| compound | space group | theory | result |
|---|---|---|---|
| Ag5La4Ba | P4/mmm, #123 | r2SCAN | conventional cell volume 288.8 Å³; number of formula units Z 1 |
| TiO2 | Fd-3m | PBEsol | conventional cell volume (Z = 8) 582.2 Å³ |
| V2Nb3HfN6 | P3m1, #156 | BEEF-vdW | unit-cell volume 123.2 Å³; number of formula units Z 1 |
| SnBiSe2 | P4/mmm, #123 | r2SCAN+rVV10 | volume of the conventional unit cell (Z = 1) 110.7 Å³; volume per atom 27.68 Å³ |